DFT results

When cadmium pyroniobate [Ima2] is calculated with DFT (PBEsol), the density is 6.21 g/cm³ and the ΔE vs. competing phases is 12 meV atom⁻¹. Experiment gives Cd2Nb2O7 (cubic, Fd-3m) a density of 6.28 g/cm³ (298 K).